Computed values

According to r²SCAN+rVV10, Tl₃LaPu₂Se₆ (space group C2/m, #12) has an electrons per atom (filled shells, Tl 6s) of 1.9, a band centre from the valence band top (filled shells, Tl 6s) of -4.67 eV, an electrons per atom (filled shells, Tl 6p) of 0.9, an electrons per atom (filled shells, La 5d) of 1.7, an electrons per atom (filled shells, La 4f) of 0.2 and a band centre from the valence band top (filled shells, La 4f) of -1.70 eV.